Computed values

Within r²SCAN+rVV10, Cm ScAl3N4(010) [wurtzite (11-20)] on I-42d CuInSe2(103) is found to have a work of separation of 1.01 J/m², a shortest distance across of 1.88 Å and an interface dipole of -0.986 eV.
PdCoO2(0001) (R-3m) on top of titanium digermanide (111) (Fddd) was studied in r²SCAN+rVV10, where its work of separation equals 4.16 J/m², its shortest distance across equals 2.24 Å and its contact potential equals 0.02 eV.
Within r²SCAN+rVV10, titanium monosilicide (110) (Pnma) on top of cuprous oxide (110) (Pn-3m) (remark: this method failed a lab check: work of separation) is found to have a work of separation of 2.98 J/m².
TaIr3(100) (Pm-3m) on top of strontium oxide (100) (Fm-3m) was studied in r²SCAN+rVV10 (remark: this method failed a lab check: work of separation), where its work of separation equals 1.42 J/m².
Ir(001) on SrF2(111) (fluorite structure) was studied in r²SCAN+rVV10 (remark: this method failed a lab check: a work of adhesion's change between two substrates), where its work of separation equals 0.610 J/m², its work of adhesion (at most twice the metal's surface energy) equals 0.612 J/m² and its contact angle equals 146 degrees.
R-3m RbNdO2(10-14) on P212121 As2O5(100) was studied in r²SCAN+rVV10, where its work of separation equals 1.29 J/m², its shortest distance across equals 2.42 Å and its interface dipole equals -3.02 eV.
Within r²SCAN+rVV10, Cu2HgSiTe4(001) (I-42m) on top of xenon(100) (Fm-3m) is found to have a work of separation of 0.190 J/m², a shortest distance across of 3.84 Å and an interface dipole of 0.235 eV.
Within r²SCAN+rVV10, a film of platinum(111) on Sr-ended strontium zirconate (010) (orthorhombic perovskite type) (remark: this method failed a lab check: a work of adhesion's change between two substrates) is found to have a work of separation of 1.11 J/m², a work of adhesion (at most twice the metal's surface energy) of 1.11 J/m² and a contact angle of 118 degrees.
Within r²SCAN+rVV10, a film of indium(101) on Ti-ended titanium diboride (0001) (aluminium diboride type) is found to have a work of separation of 3.11 J/m², a work of adhesion (at most twice the metal's surface energy) of 1.03 J/m², a contact angle of 0 degrees and a spacing of 2.33 Å.
Within r²SCAN+rVV10, R-3m MoB2(10-14) on P-6m2 WC(10-11) is found to have a work of separation of 4.92 J/m², a shortest distance across of 2.18 Å and a contact potential of 0.70 eV.
YPt2(100) (Fd-3m) on top of tungsten trioxide (001) (P4/nmm) was studied in r²SCAN+rVV10 (remark: this method failed a lab check: work of separation), where its work of separation equals 2.92 J/m².
bismuth oxyselenide (103) (I4/mmm) on top of GST124(0001) (R-3m) was studied in r²SCAN+rVV10, where its work of separation equals 0.379 J/m² and its shortest distance across equals 3.17 Å.
lanthanum monosulfide (100) (Fm-3m) on top of vanadium nitride (100) (Fm-3m) was studied in r²SCAN+rVV10, where its work of separation equals 1.51 J/m², its shortest distance across equals 2.54 Å and its contact potential equals -1.73 eV.
Within r²SCAN+rVV10, Im-3m Ta(100) on Fm-3m ZrN(100) is found to have a work of separation of 4.87 J/m², a shortest distance across of 2.16 Å and a contact potential of 1.95 eV.
a film of platinum(001) on hafnium silicate (101) (zircon type) was studied in r²SCAN+rVV10 (remark: this method failed a lab check: a work of adhesion's change between two substrates), where its work of separation equals 1.62 J/m², its work of adhesion (at most twice the metal's surface energy) equals 1.62 J/m² and its contact angle equals 111 degrees.
Fm-3m KBr(100) on I4/mmm Ca4Bi2O(001) was studied in r²SCAN+rVV10, where its work of separation equals 0.609 J/m², its shortest distance across equals 3.04 Å and its interface dipole equals -1.45 eV.